DFT results

Crystal	Space group	Theory	Result
La2NiAl4Si2	I4/mmm	DFT (PBEsol)	conventional cell volume (Z = 2) 346.3 Å³; volume per atom 19.24 Å³
trigonal Ga₄Sb₃As	P3m1, #156	DFT (PBE)	conventional cell volume (8 atoms) 227.5 Å³
HgZnSe2	Pm	DFT (PBEsol)	conventional cell volume 102.1 Å³; number of formula units Z 1; volume per atom 25.51 Å³
rhombohedral Ni₂Sb₂Te₅	R3̄m, #166	r²SCAN+rVV10	conventional cell volume (hexagonal axes) 1388 Å³; number of atoms in the cell 54
KScS2	R-3m	r²SCAN+rVV10	conventional cell volume (hexagonal axes, Z = 3) 272.2 Å³
rhombohedral Zr₂CBi₂	R3̄m, #166	r²SCAN+rVV10	conventional cell volume (hexagonal axes) 339.6 Å³; number of atoms in the cell 15
cubic ZrSrF₆	Fm3̄m, #225	SevenNet-0+D3(BJ) (machine-learned potential)	conventional cell volume 701.7 Å³; number of formula units Z 4
cubic BeCd₃Te₄	P4̄3m, #215	hybrid DFT (HSE06)	conventional cell volume 253.4 Å³; number of atoms in the cell 8; volume per atom 31.67 Å³
SnSiAs2	I-42d	rMS-RPBEl	conventional cell volume 386.0 Å³; number of formula units Z 4; volume per atom 24.12 Å³
monoclinic Tl₄AsI₇	C2/m, #12	r²SCAN+rVV10	conventional cell volume (Z = 2) 972.2 Å³; volume per atom 40.51 Å³
hexagonal CuPtSr	P6̄m2, #187	WC	conventional cell volume (3 atoms) 65.26 Å³
rhombohedral Ag₂RhBa	R3m, #160	SOGGA11	conventional cell volume (hexagonal axes, Z = 3) 340.2 Å³
La3Ga	P4/mmm	DFT (PBEsol)	conventional cell volume (4 atoms) 119.6 Å³
hexagonal CuAl	P6/mmm, #191	SevenNet-0 (machine-learned potential)	conventional cell volume 92.68 Å³; number of atoms in the cell 6; volume per atom 15.45 Å³
tetragonal Cd₃ZnPd₂₀	I4/mmm, #139	MACE-MPA-0 (machine-learned potential)	conventional cell volume 762.6 Å³; number of formula units Z 2
gamma-Ge₃N₄	-	DFT (PBEsol)	conventional cell volume (56 atoms) 561.2 Å³